Computed values

Task: estimate the r2SCAN result for NiAs-type FeSb.
Answer: shear modulus 50 GPa

Task: estimate the r2SCAN result for RbNa3Li12Si4O16 (I4/m).
Answer: shear modulus 42 GPa and Young's modulus 107 GPa

Q: What does r2SCAN give for La₄O₄S₃ (Amm2, No. 38)?
A: The shear modulus is 37.9 GPa, the Young's modulus is 99.0 GPa, the Poisson ratio is 0.31, the density is 5.38 g/cm³, the hydrostatic bulk modulus is 84.4 GPa and the universal anisotropy index is 0.97.

Task: estimate the r2SCAN result for LaRh₂Si₂N (I4/mmm, No. 139).
Answer: shear modulus 80.7 GPa, Young's modulus 210 GPa, Poisson ratio 0.30, density 7.24 g/cm³, hydrostatic bulk modulus 177 GPa and universal anisotropy index 0.37